Computed values

According to r2SCAN+D3(BJ), HfSn3Se8 (P-3m1) (on the lattice of VSn3Se8) has a calculated band gap E$_{g}$ of 0.18 eV.